Simulation summary

Mg15Ti16RuO48 in R3
functional: r²SCAN
total spin moment: 0.00 μB/formula unit

Sr3GaO2 in P-6m2
functional: r²SCAN
remark: the magnetic order is undecided
total magnetic moment: 0.32 μB per formula unit

Sc2Fe3Ga in P6_3/mmc
functional: revTPSS
remark: other calculations of this phase find no net moment
total spin moment: 4.30 μB per formula unit

Na2HgF4 in Cmmm
functional: HSE06
total magnetic moment per formula unit: 0.00 μB

M'-TmTaO4
functional: r²SCAN+rVV10
remark: 4f moments left out
magnetic moment: 0.00 μB/formula unit

MnZnTe2 in R3m
functional: LDA
remark: not the ground state
net magnetic moment: 4.81 μB/formula unit

FrOsF6 in R-3m
functional: r²SCAN
remark: other calculations of this phase find no net moment
total spin moment per formula unit: 3.00 μB

LaReO4(CO3) in P2_1
functional: r²SCAN+rVV10
net moment per formula unit: 0.00 μB

spinel HgAl2S4
functional: r²SCAN
total spin moment: 0.00 μB/formula unit

BaSrSiO4 in P3
functional: r²SCAN
net magnetisation per formula unit: 0.00 μ_B

BaCr2O5 in Pmmn
functional: PBEsol+U
total magnetic moment: 0.00 μB per formula unit

gamma-Nb4N3 in I4/mmm
functional: r²SCAN
magnetic moment per formula unit: 0.00 μB

RbHgAuI6 in I-4m2
functional: HSEsol
magnetic moment: 0.00 μB/formula unit

MnCoPtNi in Pmmm
functional: revPBE
remark: another spin order may be lower
net moment per formula unit: 4.52 μB

Rh2GeS5 in C2
functional: r²SCAN+rVV10
total magnetic moment: 0.00 μB/formula unit

Y3ZrN4 in R-3m
functional: r²SCAN+rVV10
magnetic moment: 0.00 μB per formula unit

Th2TcN3 in Immm
functional: r²SCAN
remark: the magnetic order is undecided
magnetic moment: 0.00 μB per formula unit

tetragonal SrMoO4
functional: r²SCAN+U
magnetic moment: 0.00 μB per formula unit

CaMnO3 in Pnma
functional: LDA
remark: not the ground state
net moment: 2.97 μB/formula unit

CeAu2Cd in Fm-3m
functional: r²SCAN
total spin moment: 1.17 μB/formula unit

MgGe4Se2 in R-3m
functional: r²SCAN+rVV10
total spin moment: 0.00 μB/formula unit

KAc2OsSe6 in Fm-3m
functional: HSE06
remark: another spin order may be lower
net magnetic moment: 3.0 μB per formula unit

CsTlSn2Se6 in P-31m
functional: HSEsol
magnetic moment: 0.00 μB per formula unit

Cr3Si in Pm-3n
functional: optB88-vdW
magnetic moment: 0.00 μB per formula unit

LiLuO2 in R-3m
functional: r²SCAN
total spin moment: 0.00 μB/formula unit

Ni2HfZrS6 in P3m1
functional: r²SCAN+rVV10
remark: the magnetic order is undecided
net magnetisation per formula unit: 0.18 μ_B

Li2WS4 in I-4
functional: r²SCAN
magnetic moment per formula unit: 0.00 μB

FeCrNb2O8 in P2
functional: r²SCAN+U
total spin moment: 0.00 μB/formula unit

Ba2OsC2 in Cmcm
functional: r²SCAN
net moment per formula unit: 0.00 μB

MoO(SO4) in P-1
functional: r²SCAN+U
total spin moment: 0.00 μB per formula unit

Ce2MgZr5N10 in Cm
functional: r²SCAN
total magnetic moment: 0.00 μB/formula unit

Cd3Pr in R-3m
functional: PBE
magnetic moment per formula unit: 0.00 μB